Calculated properties

According to r²SCAN, Ru₇Ge in Cmmm, no. 65 has an E_f of 0.08 eV atom⁻¹.

At the r²SCAN+rVV10 level, C₆HOF₅ in P2₁/c, no. 14 shows an E_f of -0.87 eV atom⁻¹.

At the GGA-PBEsol level, HfPo in P6₃/mmc, no. 194 shows an E_f of -0.04 eV atom⁻¹.

According to r²SCAN, Sr2LuReO6 in P21/c has an E_f of -2.92 eV atom⁻¹.

At the r²SCAN+rVV10 level, SrSe in R3m shows an E_f of -2.29 eV atom⁻¹. When SrSe (Fm-3m) is measured, the formation enthalpy is -385.8 kJ/mol, or -1.999 eV/atom (298 K).

According to r²SCAN, Sc₄ZrAl in Cmmm, no. 65 has an E_f of -0.13 eV atom⁻¹.

According to rVV10, perite (PbBiO₂Cl) has an E_f of -1.46 eV atom⁻¹.

According to r²SCAN, Y₄ZrN₅ in I4/mmm, no. 139 has an E_f of -1.95 eV atom⁻¹.